Calculated properties

Q: What does PBEsol+D3(BJ) give for AgBiS2 in P4mm (remark: doubtful: it relaxed to a cell whose proportions differ from the given one's by over 8%)?
A: The cell volume (4 atoms) is 84.66 Å³.

Task: estimate the DFT (r2SCAN) result for AlRh3Ca2 in R-3m.
Answer: cell volume (hexagonal axes, 18 atoms) 319.3 Å³

Task: estimate the DFT (PBEsol) result for NiCo4Ga3 in P4/mmm.
Answer: cell volume 89.77 Å³ and number of atoms in the cell 8

Task: estimate the DFT (PBEsol) result for GeSi7 in Pmm2.
Answer: cell volume 163.5 Å³ and number of formula units Z 1

Q: What does DFT (r2SCAN) give for Fe3MnB in Pmmn?
A: The cell volume (Z = 4) is 208.0 Å³ and the volume per atom is 10.40 Å³.

Q: What does DFT (PBEsol) give for In3Ga2AlAs6 in Cm?
A: The cell volume is 609.7 Å³ and the number of formula units Z is 2.

Q: What does DFT (r2SCAN) give for LaGeN2F in Cmcm?
A: The cell volume (Z = 4) is 318.6 Å³.

Q: What does DFT (PBEsol) give for Zn3Al2Se6 in R3?
A: The cell volume (hexagonal axes) is 770.9 Å³, the number of atoms in the cell is 33 and the volume per atom is 23.36 Å³.

Q: What does r2SCANh give for CsLuO2 in R3m?
A: The cell volume (hexagonal axes) is 212.2 Å³, the number of atoms in the cell is 12 and the volume per atom is 17.68 Å³.

Task: estimate the revPBE result for cubic HfO2 in Fm-3m.
Answer: cell volume 134.0 Å³ and number of atoms in the cell 12

Q: What does DFT (r2SCAN) give for Zn3Cd2MgSe6 in P3m1?
A: The cell volume (Z = 1) is 303.8 Å³.

Q: What does DFT (PBE) give for PtK3O2 in P4_2/mnm?
A: The cell volume is 280.5 Å³, the number of formula units Z is 2 and the volume per atom is 23.37 Å³.

Q: What does DFT (PBEsol) give for BiFr3 in P6_3/mmc?
A: The cell volume (8 atoms) is 467.6 Å³.

Task: estimate the DFT (PBE) result for VWO5 in Pmn21.
Answer: cell volume (Z = 2) 184.5 Å³ and volume per atom 13.18 Å³

Task: estimate the r2SCAN+rVV10 result for La2GeI2 in P6_3/mmc.
Answer: cell volume (Z = 2) 377.5 Å³

Q: What does r2SCAN+rVV10 give for cesium dichloroiodide in P4/mmm?
A: The cell volume is 166.3 Å³ and the number of formula units Z is 1.

Task: estimate the HSE06+D3(BJ) result for In2SiGeS6 in Cm.
Answer: cell volume (20 atoms) 427.5 Å³

Q: What does DFT-LDA give for Sb2Ti4O11 in C2/m?
A: The cell volume (34 atoms) is 396.4 Å³ and the volume per atom is 11.66 Å³.

Task: estimate the DFT (r2SCAN) result for Zn2Li2SbP in P-4m2.
Answer: cell volume (6 atoms) 109.8 Å³ and volume per atom 18.29 Å³

Task: estimate the DFT (r2SCAN) result for Pr4MgCo in F-43m.
Answer: cell volume 2813 Å³ and number of formula units Z 16

Task: estimate the DFT (r2SCAN) result for InPt3Mg4 in P4/mmm.
Answer: cell volume (Z = 1) 134.6 Å³

Q: What does WC give for In4CuAg in I422?
A: The cell volume (12 atoms) is 248.8 Å³.

Q: What does r2SCAN+rVV10 give for Sn2CdPbTe2Se2 in Pmmm?
A: The cell volume is 230.7 Å³, the number of atoms in the cell is 8 and the volume per atom is 28.83 Å³.

Task: estimate the DFT (PBE) result for MnCrB8 in C2/m.
Answer: cell volume 147.6 Å³, number of formula units Z 2 and volume per atom 7.380 Å³

Q: What does DFT (PBE) give for Ni3Ga9Si in P63/mmc?
A: The cell volume (Z = 2) is 396.0 Å³.

Task: estimate the r2SCAN+rVV10 result for GeV3OS4 in P-1.
Answer: cell volume (54 atoms) 963.9 Å³

Q: What does DFT (r2SCAN) give for rhombohedral double perovskite BiBa2SbO6?
A: The cell volume (hexagonal axes, 30 atoms) is 471.6 Å³ and the volume per atom is 15.72 Å³.

Task: estimate the DFT (r2SCAN) result for SiGe in P-6m2.
Answer: cell volume 170.5 Å³ and number of formula units Z 4

Q: What does DFT (PBE) give for NiLaBN in P4/nmm?
A: The cell volume is 104.8 Å³ and the number of formula units Z is 2.

Task: estimate the r2SCAN+SOC result for GaPt2CaSr in C2.
Answer: cell volume 223.9 Å³ and number of formula units Z 2

Task: estimate the DFT (r2SCAN) result for Be3OF4 in Amm2.
Answer: cell volume (32 atoms) 298.6 Å³

Q: What does PET-MAD-S 1.6 (machine-learned potential) give for CaSrAsBr in P4/mmm?
A: The cell volume is 117.6 Å³, the number of atoms in the cell is 4 and the volume per atom is 29.41 Å³.